* MnFe3Co4 (Im-3m), neutral V_Fe center, Fe-rich: r²SCAN (remark: ends as Co on Fe's site beside a vacancy of Co) E_f (unrelaxed) 3.76 eV, ΔM_tot -2.3 μ_B
* AsOF (P21): PBEsol+D3(BJ) conduction-band effective mass 1.11 m0